Computed values

formula & symmetry & system & theory & result \\
\hline
PbCPH6Cl3 & Pm & - & r2SCAN+rVV10 & E_above_hull 10 meV/atom; crystal binding energy relative to isolated atoms 3.29 eV atom⁻¹; density ρ 3.16 g/cc; spin-orbit-corrected formation energy per atom -0.570 eV atom⁻¹ \\
La2SnSe & R-3m & - & HSE06 & formation energy from the elements -1.54 eV atom⁻¹ \\
Ru3PdGa4 & R-3m & - & SevenNet-l3i5 (machine-learned potential) & Hill shear modulus 28.28 GPa; VRH-averaged elastic modulus E 80.54 GPa; second-order elastic constant C11 212.9 GPa; second-order elastic constant C12 164.6 GPa; second-order elastic constant C13 152.2 GPa; second-order elastic constant C33 227.8 GPa \\
fergusonite LaNbO4 & C2/c & In substitutional on Nb, substituted fraction x = 1/4 & SCAN+rVV10 & cell spin magnetic moment 2 μ_B; maximum spin magnetic moment on a single atom 0.662 μ_B \\
Tl2AgNp3S8 & Cm & - & r2SCAN+rVV10 & E_above_hull 120 meV/atom; crystal binding energy relative to isolated atoms 4.59 eV atom⁻¹; density ρ 6.23 g/cc; spin-orbit-corrected formation energy per atom -1.189 eV atom⁻¹ \\
ordered Hf0.5Zr0.5O2 & Pc & pair made of a La substitutional on Hf and a Sr substitutional on Hf, alloy with ordered site occupancy & HSE06 & M_tot (q = 0) 1 μ_B; M_tot (q = -3) 0 μ_B \\
CaRh2Si2 & I4/mmm & holes & HSE06 with spin–orbit coupling & Seebeck coefficient at 300 K and a carrier concentration of 1e+18 cm⁻³ 1 uV/K; Seebeck coefficient at 300 K and a carrier concentration of 1e+19 cm⁻³ 1 uV/K; Seebeck coefficient at 300 K and a carrier concentration of 1e+20 cm⁻³ 1 uV/K; Seebeck coefficient at 300 K and a carrier concentration of 1e+21 cm⁻³ 0 uV/K \\
C4P2F12 & P-1 & - & G0W0 from r2SCAN & calculated minimum direct band gap (G0W0+SOC) 7.30 eV; calculated energy difference between the lowest direct and fundamental quasiparticle gaps (G₀W₀ including spin–orbit coupling) 0.16 eV \\